Computed values

Within WC, 3R beta-CuCNS is found to have a cell volume (hexagonal axes) of 204.0 Å³ and a number of formula units Z of 3.
In2Al2NAs3 (space group P3m1) was studied in vdW-DF-C09, where its cell volume (8 atoms) equals 180.1 Å³.
TaGa3 (space group I4/mmm) was studied in DFT-PBEsol, where its cell volume equals 123.4 Å³ and its number of atoms in the cell equals 8.
Within DFT-PBEsol, VMnAl (space group I4mm) is found to have a cell volume (6 atoms) of 74.74 Å³ and a volume per atom of 12.46 Å³.